First-principles data

Formula; Space group; Case; expt.; Functional; Remark; Result
tetragonal Hf₃Cu₄; I4/mmm; -; -; r2SCAN; -; electrons outside the atoms per formula unit 0.30
InWN3; Pmc21; +2% biaxial strain in the (001) plane; -; PBEsol; doubtful; lattice constant a 3.641 Å
monoclinic Nb₂NiSi₂; C2/m; -; -; r2SCAN; metallic, and in good metals electrons carry most of the heat; "bulk over shear modulus 1.86; longitudinal sound speed 7.21 km/s; transverse sound speed 4.04 km/s; mean sound speed 4.49 km/s; Debye temperature 553 K; minimum lattice thermal conductivity 1.5 W/(m K)"
tetragonal Sr₂Cu₃AlGe₄; P4̄m2; -; -; r2SCAN; -; "interband ε2 (3 eV) 15; interband ε2 (5 eV) 7.8"
P-43m Cu3VSe4(110) on Fm-3m CeO2(110); -; -; -; r2SCAN+rVV10; -; shortest distance across 2.00 Å
Pb2SeS; P4/mmm; -; -; PET-OMAD-S (machine-learned potential); -; energy of mixing from PbSe and PbS in the Fm-3m structure 11.08 meV/atom
HgV4Te8; F-43m; -; -; r2SCAN+rVV10; -; site moments (V) 1.79 μB
monoclinic RbScTi₂O₆; P2₁/m; -; -; PBE0; -; "computed least direct gap 5.77 eV; density 3.52 g/cm³"
tetragonal InGa₂AlP₄; I4̄2m; -; -; OFR2; -; volume 21.3 Å³/atom
tetragonal RbK₂Ni₂F₇; I4/mmm; -; -; HSE06; -; sizes of the largest moments within atomic spheres (Ni) 1.75 μB
cubic ZrPt₃; -; (001)-plane biaxial strain: +1.5%, cell clamped out of plane; -; LDA; -; lowest optical phonon at the zone centre (negative if imaginary) 109.4 cm⁻¹
Cs₂AgBiCl₆ double perovskite; Fm3̄m; -; -; r2SCAN with spin–orbit coupling; -; undoped Seebeck coefficient (900 K) 440 μV/K
triclinic BaBiO(AsO₄); P1̄; for T = 300 K; -; r2SCAN; -; "lattice thermal conductivity (a) 2.3 W/(m K); lattice thermal conductivity (b) 2.8 W/(m K); lattice thermal conductivity (c) 1.9 W/(m K)"
monoclinic Mg₂TaNb₃N₆; C2/m; -; -; HSE06; -; computed band gap 0.00 eV
YbH2; Pnma; -; formation enthalpy = -43.3 kcal/mol (from dissociation pressures); r2SCAN; -; energy of formation -0.71 eV/atom
monoclinic InGa₂As₃; Cc; C dopant on an As site (C_As), site 4a: 0.36 0.41 0.11; -; HSE06; -; "transition level above valence band (0/-1) 0.02 eV; transition level below conduction band (0/-1) 0.99 eV"